## orthorhombic Ag3 O4 P1 [Pmn21, No. 31]
r²SCAN results
spontaneous polarization: 3.8 μC/cm²
upper bound on the polarization switching barrier: 36.0 meV atom⁻¹
upper bound on the polar well depth: 36.0 meV atom⁻¹
E_nonpolar − E_polar: 36.0 meV atom⁻¹